DFT results

GeSb2SeTe3 (R3m), sheet, 1 layer by DFT (LDA) -> cleaving energy 0.33 J/m^2
CdI2-type MgI2, 2D form, 1L by r²SCAN+D3(BJ) -> cleaving energy 0.19 J/m^2